Calculated properties

melt-quenched amorphous Se$_{0.38}$Sb$_{0.22}$Ge$_{0.21}$As$_{0.19}$ by r²SCAN+rVV10 (remark: a learned potential made the glass; its conductivities tend to be high) => Cahill-Pohl minimum thermal conductivity at 300 K 0.32 W/(m K), Cahill-Pohl minimum thermal conductivity at high temperature 0.32 W/(m K), longitudinal speed of sound 2.59 km/s, transverse speed of sound 1.43 km/s
amorphous Sb13Te49S38 by r²SCAN+rVV10 (remark: a learned potential made the glass; its conductivities tend to be high) => Cahill-Pohl minimum thermal conductivity at 300 K 0.27 W/(m K), Cahill-Pohl minimum thermal conductivity at high temperature 0.27 W/(m K), longitudinal speed of sound 2.34 km/s, transverse speed of sound 1.26 km/s
melt-quenched amorphous Zn$_{0.63}$Al$_{0.22}$W$_{0.1}$Mg$_{0.05}$O$_{1.31}$ by r²SCAN+rVV10 (remark: a learned potential made the glass) => Cahill-Pohl minimum thermal conductivity at 300 K 0.97 W/(m K), Cahill-Pohl minimum thermal conductivity at high temperature 1.1 W/(m K), longitudinal speed of sound 5.13 km/s, transverse speed of sound 2.59 km/s
melt-quenched amorphous Se$_{0.47}$Te$_{0.26}$Ge$_{0.15}$Sb$_{0.12}$ by r²SCAN+rVV10 (remark: a learned potential made the glass; its conductivities tend to be high) => Cahill-Pohl minimum thermal conductivity at 300 K 0.24 W/(m K), Cahill-Pohl minimum thermal conductivity at high temperature 0.25 W/(m K), longitudinal speed of sound 2.17 km/s, transverse speed of sound 1.15 km/s
melt-quenched amorphous Si$_{0.62}$Al$_{0.2}$B$_{0.12}$P$_{0.06}$O$_{1.87}$ by r²SCAN+rVV10 (remark: a learned potential made the glass) => Cahill-Pohl minimum thermal conductivity at 300 K 1.1 W/(m K), Cahill-Pohl minimum thermal conductivity at high temperature 1.2 W/(m K), longitudinal speed of sound 5.96 km/s, transverse speed of sound 3.48 km/s
melt-quenched amorphous B$_{0.61}$C$_{0.31}$N$_{0.08}$ (1.539 g/cm3) by r²SCAN+rVV10 (remark: a learned potential made the glass) => Cahill-Pohl minimum thermal conductivity at 300 K 1.5 W/(m K), Cahill-Pohl minimum thermal conductivity at high temperature 2.2 W/(m K), longitudinal speed of sound 9.87 km/s, transverse speed of sound 5.67 km/s
melt-quenched amorphous Al$_{0.62}$La$_{0.38}$O$_{x}$ by r²SCAN+rVV10 (remark: a learned potential made the glass) => Cahill-Pohl minimum thermal conductivity at 300 K 0.97 W/(m K), Cahill-Pohl minimum thermal conductivity at high temperature 1.1 W/(m K), longitudinal speed of sound 5.49 km/s, transverse speed of sound 2.91 km/s
amorphous Zr82La18 oxynitride with 42% N by r²SCAN+rVV10 (remark: a learned potential made the glass) => Cahill-Pohl minimum thermal conductivity at 300 K 0.98 W/(m K), Cahill-Pohl minimum thermal conductivity at high temperature 1.1 W/(m K), longitudinal speed of sound 5.71 km/s, transverse speed of sound 2.97 km/s
melt-quenched amorphous silicon-nitrogen-hydrogen (74 at.% Si, 17 at.% N and 9 at.% H, 2.413 g/cm3) by r²SCAN+rVV10 (remark: a learned potential made the glass) => Cahill-Pohl minimum thermal conductivity at 300 K 1.2 W/(m K), Cahill-Pohl minimum thermal conductivity at high temperature 1.5 W/(m K), longitudinal speed of sound 7.86 km/s, transverse speed of sound 4.52 km/s
melt-quenched amorphous Se$_{0.67}$Ge$_{0.21}$Sn$_{0.12}$ by r²SCAN+rVV10 (remark: a learned potential made the glass; its conductivities tend to be high) => Cahill-Pohl minimum thermal conductivity at 300 K 0.26 W/(m K), Cahill-Pohl minimum thermal conductivity at high temperature 0.27 W/(m K), longitudinal speed of sound 2.26 km/s, transverse speed of sound 1.23 km/s
melt-quenched amorphous Hf$_{0.74}$Ti$_{0.14}$La$_{0.12}$O$_{1.94}$ by r²SCAN+rVV10 (remark: a learned potential made the glass) => Cahill-Pohl minimum thermal conductivity at 300 K 0.89 W/(m K), Cahill-Pohl minimum thermal conductivity at high temperature 0.98 W/(m K), longitudinal speed of sound 4.75 km/s, transverse speed of sound 2.42 km/s
melt-quenched amorphous silicon aluminum oxynitride (Si$_{0.85}$Al$_{0.15}$O$_{0.733}$N$_{0.794}$) by r²SCAN+rVV10 (remark: a learned potential made the glass) => Cahill-Pohl minimum thermal conductivity at 300 K 1.5 W/(m K), Cahill-Pohl minimum thermal conductivity at high temperature 2.0 W/(m K), longitudinal speed of sound 8.74 km/s, transverse speed of sound 4.96 km/s
melt-quenched amorphous InZnSnO$_{x}$ (In:Zn:Sn = 43:39:18) by r²SCAN+rVV10 (remark: a learned potential made the glass) => Cahill-Pohl minimum thermal conductivity at 300 K 0.91 W/(m K), Cahill-Pohl minimum thermal conductivity at high temperature 1.0 W/(m K), longitudinal speed of sound 4.98 km/s, transverse speed of sound 2.51 km/s
amorphous Si82Al10P8 oxide by r²SCAN+rVV10 (remark: a learned potential made the glass) => Cahill-Pohl minimum thermal conductivity at 300 K 1.1 W/(m K), Cahill-Pohl minimum thermal conductivity at high temperature 1.2 W/(m K), longitudinal speed of sound 6.00 km/s, transverse speed of sound 3.53 km/s
melt-quenched amorphous Se$_{0.35}$Te$_{0.35}$Ge$_{0.15}$P$_{0.15}$ by r²SCAN+rVV10 (remark: a learned potential made the glass; its conductivities tend to be high) => Cahill-Pohl minimum thermal conductivity at 300 K 0.25 W/(m K), Cahill-Pohl minimum thermal conductivity at high temperature 0.25 W/(m K), longitudinal speed of sound 2.16 km/s, transverse speed of sound 1.18 km/s
amorphous Ge47Se30Te23 by r²SCAN+rVV10 (remark: a learned potential made the glass; its conductivities tend to be high) => Cahill-Pohl minimum thermal conductivity at 300 K 0.34 W/(m K), Cahill-Pohl minimum thermal conductivity at high temperature 0.34 W/(m K), longitudinal speed of sound 2.71 km/s, transverse speed of sound 1.52 km/s
melt-quenched amorphous Se$_{0.54}$As$_{0.25}$Te$_{0.21}$ by r²SCAN+rVV10 (remark: a learned potential made the glass; its conductivities tend to be high) => Cahill-Pohl minimum thermal conductivity at 300 K 0.25 W/(m K), Cahill-Pohl minimum thermal conductivity at high temperature 0.26 W/(m K), longitudinal speed of sound 2.18 km/s, transverse speed of sound 1.17 km/s
melt-quenched amorphous Si-N-C (18 at.% N and 5 at.% C, balance Si, 2.630 g/cm3) by r²SCAN+rVV10 (remark: a learned potential made the glass) => Cahill-Pohl minimum thermal conductivity at 300 K 1.2 W/(m K), Cahill-Pohl minimum thermal conductivity at high temperature 1.6 W/(m K), longitudinal speed of sound 8.39 km/s, transverse speed of sound 4.73 km/s
melt-quenched amorphous Hf$_{0.61}$Ta$_{0.31}$Ba$_{0.08}$O$_{2.08}$ by r²SCAN+rVV10 (remark: a learned potential made the glass) => Cahill-Pohl minimum thermal conductivity at 300 K 0.85 W/(m K), Cahill-Pohl minimum thermal conductivity at high temperature 0.93 W/(m K), longitudinal speed of sound 4.48 km/s, transverse speed of sound 2.37 km/s
melt-quenched amorphous Ti$_{0.8}$Zr$_{0.2}$O$_{x}$ by r²SCAN+rVV10 (remark: a learned potential made the glass) => Cahill-Pohl minimum thermal conductivity at 300 K 1.2 W/(m K), Cahill-Pohl minimum thermal conductivity at high temperature 1.4 W/(m K), longitudinal speed of sound 6.39 km/s, transverse speed of sound 3.36 km/s
melt-quenched amorphous Se$_{0.39}$Ge$_{0.35}$Sb$_{0.26}$ by r²SCAN+rVV10 (remark: a learned potential made the glass; its conductivities tend to be high) => Cahill-Pohl minimum thermal conductivity at 300 K 0.35 W/(m K), Cahill-Pohl minimum thermal conductivity at high temperature 0.36 W/(m K), longitudinal speed of sound 2.81 km/s, transverse speed of sound 1.58 km/s
melt-quenched amorphous In$_{0.41}$Sn$_{0.36}$Al$_{0.23}$O$_{1.68}$ by r²SCAN+rVV10 (remark: a learned potential made the glass) => Cahill-Pohl minimum thermal conductivity at 300 K 1.0 W/(m K), Cahill-Pohl minimum thermal conductivity at high temperature 1.1 W/(m K), longitudinal speed of sound 5.46 km/s, transverse speed of sound 2.80 km/s
melt-quenched amorphous Si$_{0.94}$La$_{0.06}$O$_{1.97}$ by r²SCAN+rVV10 (remark: a learned potential made the glass; the cells have voids) => Cahill-Pohl minimum thermal conductivity at 300 K 0.96 W/(m K), Cahill-Pohl minimum thermal conductivity at high temperature 1.1 W/(m K), longitudinal speed of sound 5.57 km/s, transverse speed of sound 3.27 km/s
amorphous Sn15Ge12Se73 by r²SCAN+rVV10 (remark: a learned potential made the glass; its conductivities tend to be high) => Cahill-Pohl minimum thermal conductivity at 300 K 0.26 W/(m K), Cahill-Pohl minimum thermal conductivity at high temperature 0.26 W/(m K), longitudinal speed of sound 2.21 km/s, transverse speed of sound 1.20 km/s
amorphous Ga30As5S65 by r²SCAN+rVV10 (remark: a learned potential made the glass; its conductivities tend to be high) => Cahill-Pohl minimum thermal conductivity at 300 K 0.49 W/(m K), Cahill-Pohl minimum thermal conductivity at high temperature 0.50 W/(m K), longitudinal speed of sound 3.54 km/s, transverse speed of sound 1.98 km/s
amorphous Si72Ba28 oxide by r²SCAN+rVV10 (remark: a learned potential made the glass) => Cahill-Pohl minimum thermal conductivity at 300 K 0.81 W/(m K), Cahill-Pohl minimum thermal conductivity at high temperature 0.89 W/(m K), longitudinal speed of sound 4.62 km/s, transverse speed of sound 2.57 km/s
melt-quenched amorphous Se$_{0.34}$As$_{0.27}$Ge$_{0.21}$Si$_{0.18}$ by r²SCAN+rVV10 (remark: a learned potential made the glass; its conductivities tend to be high) => Cahill-Pohl minimum thermal conductivity at 300 K 0.40 W/(m K), Cahill-Pohl minimum thermal conductivity at high temperature 0.41 W/(m K), longitudinal speed of sound 3.06 km/s, transverse speed of sound 1.73 km/s
melt-quenched amorphous Si$_{0.69}$Ti$_{0.13}$B$_{0.11}$Al$_{0.07}$O$_{1.91}$ by r²SCAN+rVV10 (remark: a learned potential made the glass) => Cahill-Pohl minimum thermal conductivity at 300 K 1.0 W/(m K), Cahill-Pohl minimum thermal conductivity at high temperature 1.1 W/(m K), longitudinal speed of sound 5.44 km/s, transverse speed of sound 3.23 km/s
amorphous Si81La19 oxide by r²SCAN+rVV10 (remark: a learned potential made the glass) => Cahill-Pohl minimum thermal conductivity at 300 K 0.91 W/(m K), Cahill-Pohl minimum thermal conductivity at high temperature 1.0 W/(m K), longitudinal speed of sound 4.97 km/s, transverse speed of sound 2.91 km/s
melt-quenched amorphous S$_{0.67}$Si$_{0.33}$ by r²SCAN+rVV10 (remark: a learned potential made the glass; its conductivities tend to be high) => Cahill-Pohl minimum thermal conductivity at 300 K 0.35 W/(m K), Cahill-Pohl minimum thermal conductivity at high temperature 0.35 W/(m K), longitudinal speed of sound 2.85 km/s, transverse speed of sound 1.56 km/s
melt-quenched amorphous Hf$_{0.67}$Mg$_{0.33}$O$_{1.67}$ by r²SCAN+rVV10 (remark: a learned potential made the glass) => Cahill-Pohl minimum thermal conductivity at 300 K 0.97 W/(m K), Cahill-Pohl minimum thermal conductivity at high temperature 1.1 W/(m K), longitudinal speed of sound 5.03 km/s, transverse speed of sound 2.63 km/s
melt-quenched amorphous Al$_{0.72}$Hf$_{0.12}$Zr$_{0.09}$Y$_{0.07}$O$_{1.6}$ by r²SCAN+rVV10 (remark: a learned potential made the glass) => Cahill-Pohl minimum thermal conductivity at 300 K 1.2 W/(m K), Cahill-Pohl minimum thermal conductivity at high temperature 1.5 W/(m K), longitudinal speed of sound 6.56 km/s, transverse speed of sound 3.53 km/s